Calculated properties

NiRuSe4 (space group No. 14); DFT (r2SCAN); quadrupole coupling size (Ru) 47.8 MHz; highest NQR line (Ru) 14.1 MHz
BaCsSe4Ta (space group No. 11); r2SCAN+rVV10; quadrupole coupling size (Ba) 36.9 MHz; highest NQR line (Ba) 20.7 MHz; field gradient Vzz (Ta) -8.62 ×10²¹ V/m²; field gradient's asymmetry (Ta) 0.00; quadrupole coupling size (Ta) 661 MHz; highest NQR line (Ta) 142 MHz